We ran r2SCAN on Fr2AgSbCl6 (space group Fm-3m) and found that its r2SCAN gap without the coupling is 1.61 eV.